DFT results

RuReW5Ta3 in P4mm, #99 by DFT (r2SCAN) → ρ_calc 18.03 g/cm3, formation energy ΔEcp relative to the most competing phases 41 meV/atom, cohesive energy 7.95 eV per atom, total DOS at the Fermi energy 0.53 per eV per atom
OsUKO6 in F-43m, #216 by DFT (r2SCAN) → ρ_calc 7.18 g/cm3, cohesive energy 5.74 eV per atom
ThCa2Si6 in P-3m1, #164 by DFT (r2SCAN) → ρ_calc 3.97 g/cm3, formation energy ΔEcp relative to the most competing phases 55 meV/atom, cohesive energy 4.68 eV per atom, total DOS at the Fermi energy 0.31 per eV per atom
SiC2N4 in Pn-3m, #224 by DFT (r2SCAN) → ρ_calc 1.23 g/cm3, formation energy ΔEcp relative to the most competing phases 222 meV/atom, cohesive energy 5.79 eV per atom
wurtzite BeO in P63mc, #186 by DFT-PBEsol → ρ_calc 3.014 g/cm3, average nearest-neighbor distance 1.646 Å, lattice constant a 2.696 Å, c-axis length 4.378 Å, average distance from the Be site to its 4 nearest neighbors 1.648 Å; vs experiment: density = 2.9 g/cm³ (ceramic, 99.5% BeO), a = 2.698 Å
CrCaF5 in C2/c, #15 by r²SCAN+U → ρ_calc 3.14 g/cm3, formation energy ΔEcp relative to the most competing phases 7 meV/atom
Sr2Mn3Sb2O2 in I4/mmm by DFT (r2SCAN) → ρ_calc 5.70 g/cm3, cohesive energy 4.18 eV per atom, total DOS at the Fermi energy 0.228 per eV per atom
SnSrGe in Cmcm, #63 by DFT (r2SCAN) → ρ_calc 5.21 g/cm3, formation energy ΔEcp relative to the most competing phases 139 meV/atom, cohesive energy 3.43 eV per atom, total DOS at the Fermi energy 0.51 per eV per atom
ScLaOSe2 in P21/m, #11 by r²SCAN+rVV10 → ρ_calc 5.28 g/cm3, formation energy ΔEcp relative to the most competing phases 16 meV/atom, cohesive energy 6.15 eV per atom
Hf2N2S in P-3m1, #164 by DFT-PBE → ρ_calc 9.59 g/cm3, formation energy ΔEcp relative to the most competing phases 16 meV/atom, cohesive energy 6.98 eV per atom
ZnNaSb in P4/nmm, #129 by DFT (r2SCAN) → ρ_calc 4.81 g/cm3, formation energy ΔEcp relative to the most competing phases 8 meV/atom, cohesive energy 2.10 eV per atom, total DOS at the Fermi energy 0.09 per eV per atom
ThSr6O8 in Fm-3m, #225 by DFT (r2SCAN) → ρ_calc 5.30 g/cm3, cohesive energy 5.78 eV per atom
Cu6TlS4 in I4/mmm, #139 by DFT (r2SCAN) → ρ_calc 6.46 g/cm3, formation energy ΔEcp relative to the most competing phases 23 meV/atom, cohesive energy 3.65 eV per atom, total DOS at the Fermi energy 0.40 per eV per atom
ZrAu2Cd in Fm-3m by DFT (r2SCAN) → ρ_calc 13.03 g/cm3, formation energy ΔEcp relative to the most competing phases -21 meV/atom, cohesive energy 3.91 eV per atom, total DOS at the Fermi energy 0.40 per eV per atom
AlNi2SrO6 in P-1, #2 by DFT (r2SCAN) → ρ_calc 4.51 g/cm3, formation energy ΔEcp relative to the most competing phases 5 meV/atom, cohesive energy 5.24 eV per atom
Rh2SrSb2 in P4/nmm, #129 by DFT (r2SCAN) → ρ_calc 8.06 g/cm3, formation energy ΔEcp relative to the most competing phases -24 meV/atom, cohesive energy 4.34 eV per atom, total DOS at the Fermi energy 0.505 per eV per atom
CdNi4Hf in F-43m, #216 by DFT (r2SCAN) → ρ_calc 11.07 g/cm3, formation energy ΔEcp relative to the most competing phases -1 meV/atom, cohesive energy 4.68 eV per atom, total DOS at the Fermi energy 0.70 per eV per atom
Pd2FeNaO6 in P21/m, #11 by r²SCAN+U → ρ_calc 4.96 g/cm3
CuIr3Tm2 in P63/mmc, #194 by DFT (r2SCAN) → ρ_calc 15.95 g/cm3, total DOS at the Fermi energy 0.84 per eV per atom
InCsTe2 in C2/c, #15 by DFT (r2SCAN) → ρ_calc 4.59 g/cm3, formation energy ΔEcp relative to the most competing phases 32 meV/atom, cohesive energy 2.81 eV per atom
RhBaH in P4/mmm, #123 by r²SCAN+rVV10 → ρ_calc 7.15 g/cm3, formation energy ΔEcp relative to the most competing phases 87 meV/atom, cohesive energy 3.82 eV per atom, total DOS at the Fermi energy 0.06 per eV per atom
Cs4Au2CNCl in Cm, #8 by r²SCAN+rVV10 → ρ_calc 5.67 g/cm3, formation energy ΔEcp relative to the most competing phases 41 meV/atom, cohesive energy 3.52 eV per atom
Be7Ni16W6 in Fm-3m, #225 by DFT (r2SCAN) → ρ_calc 11.35 g/cm3, formation energy ΔEcp relative to the most competing phases 98 meV/atom, cohesive energy 5.29 eV per atom, total DOS at the Fermi energy 0.95 per eV per atom
Mn2VCl6 in P-31m by r²SCAN+U+rVV10 → ρ_calc 3.21 g/cm3, formation energy ΔEcp relative to the most competing phases 36 meV/atom